Computed values

We ran MACE-MPA-0 (machine-learned potential) on tetragonal GdScCu2O2Te2 (P4mm) and found that its lowest zone-center optical phonon frequency (negative if imaginary) is 36.58 cm-1.
We ran SOGGA on In2Si2O7 (C2/m) (-2% uniaxial strain along [001]) and found that its lowest zone-center optical phonon frequency (negative if imaginary) is 105.8 cm-1.
When tetragonal Rb2SCl4IBr (I4mm) is calculated with PET-MAD-S 1.6 (machine-learned potential), the lowest zone-center optical phonon frequency (negative if imaginary) is 26.44 cm-1.
When PtNi2Ga (P4/mmm) is calculated with MACE-MPA-0 (machine-learned potential), the lowest zone-center optical phonon frequency (negative if imaginary) is 107.6 cm-1.
When Hg3ZnTe4 (Pm) is calculated with r²SCAN, the lowest zone-center optical phonon frequency (negative if imaginary) is 13.47 cm-1.
We ran GGA-PBEsol on hexagonal SrPdAg4 (P-6m2) (-1% biaxial strain in the (10-10) plane) and found that its lowest zone-center optical phonon frequency (negative if imaginary) is 57.49 cm-1.
When δ-Al3Ni2 (+0.75% shear strain between [0001] and [11-20]) is calculated with MEAM (force field), the lowest zone-center optical phonon frequency (negative if imaginary) is 201.9 cm-1.
When monoclinic HfZrS3Te (Cm) (+1.5% biaxial strain in the (100) plane, other dimensions held) is calculated with r2SCAN+D3(BJ), the lowest zone-center optical phonon frequency (negative if imaginary) is 62.45 cm-1.
We ran SevenNet-0+D3(BJ) (machine-learned potential) on monoclinic SbSeCl (P21/m) and found that its lowest zone-center optical phonon frequency (negative if imaginary) is 24.06 cm-1.
When Pd3Se2 (R32) (at 10 GPa) is calculated with MACE-MPA-0 (machine-learned potential), the lowest zone-center optical phonon frequency (negative if imaginary) is 102.8 cm-1.
We ran GFN1-xTB (tight binding) on monoclinic Pb4SSe2Te (P2/m) (+1.6% biaxial strain in the (001) plane) and found that its lowest zone-center optical phonon frequency (negative if imaginary) is -91.90 cm-1.
We ran Stillinger-Weber (force field) on Zn2HgTe3 (I212121) and found that its lowest zone-center optical phonon frequency (negative if imaginary) is -36.73 cm-1.
We ran PET-MAD-S 1.6 (machine-learned potential) on tetragonal Ta2Ru (I4/mmm) and found that its lowest zone-center optical phonon frequency (negative if imaginary) is 151.4 cm-1.
We ran r²SCAN on trigonal InScMo2O8 (P-3m1) (on the lattice of InAlMo2O8) and found that its lowest zone-center optical phonon frequency (negative if imaginary) is -108.0 cm-1, its one-third of the trace of the high-frequency dielectric tensor is 3.971, its direction-averaged n(0) is 1.993 and its double refraction (ne − no) is -0.101.
We ran GGA-PBEsol on trigonal La3Sn2Ga (P-3m1) and found that its lowest zone-center optical phonon frequency (negative if imaginary) is 43.66 cm-1.
We ran r²SCAN on La2NiZn (Amm2) and found that its lowest zone-center optical phonon frequency (negative if imaginary) is 50.40 cm-1.
We ran PET-OMAD-S (machine-learned potential) on monoclinic strontium pyrotantalate (C2/m) and found that its lowest zone-center optical phonon frequency (negative if imaginary) is 76.99 cm-1, its directionally averaged lattice thermal conductivity κL at 300 K is 3.360 W m-1 K-1 and its orientation-averaged phonon thermal conductivity at 300 K for isotopically pure material is 3.362 W m-1 K-1.
We ran EAM (force field) on orthorhombic Ni5Al (Cmmm) and found that its lowest zone-center optical phonon frequency (negative if imaginary) is 194.9 cm-1.
When hexagonal silver cyanide (P6mm) is calculated with HSE06+D3, the lowest zone-center optical phonon frequency (negative if imaginary) is 159.9 cm-1.
When tetragonal CaSn2Sb (P4/mmm) (-1.5% biaxial strain in the (001) plane) is calculated with HSE, the lowest zone-center optical phonon frequency (negative if imaginary) is 43.75 cm-1.
When OsPt5 (Cmmm) is calculated with HISS, the lowest zone-center optical phonon frequency (negative if imaginary) is 97.55 cm-1.
When rhombohedral CaCdAl4Ge2 (R-3m) is calculated with PET-OMat-S (machine-learned potential), the lowest zone-center optical phonon frequency (negative if imaginary) is 22.32 cm-1.
When cubic ScZrW4 (F-43m) (-1.5% biaxial strain in the (111) plane) is calculated with PET-OMAD-S (machine-learned potential), the lowest zone-center optical phonon frequency (negative if imaginary) is 138.4 cm-1.
We ran GGA-PBEsol on cubic ordered Sr0.25Ca0.75O (Pm-3m) (+2% biaxial strain in the (001) plane) and found that its lowest zone-center optical phonon frequency (negative if imaginary) is 132.8 cm-1, its one-third of the trace of the high-frequency dielectric tensor is 3.862, its direction-averaged n(0) is 1.965 and its double refraction (ne − no) is 0.007.
When cubic NiIr7 (Fm-3m) is calculated with SevenNet-0 (machine-learned potential), the lowest zone-center optical phonon frequency (negative if imaginary) is 51.48 cm-1.
We ran GGA-PBEsol on rhombohedral Cs2K2CdP2 (R-3m) and found that its lowest zone-center optical phonon frequency (negative if imaginary) is 36.08 cm-1.
We ran GGA-PBEsol on MgCuP (P4/nmm) and found that its lowest zone-center optical phonon frequency (negative if imaginary) is 123.0 cm-1.
When monoclinic NiPdZn10 (C2/m) is calculated with r²SCAN, the lowest zone-center optical phonon frequency (negative if imaginary) is 89.68 cm-1.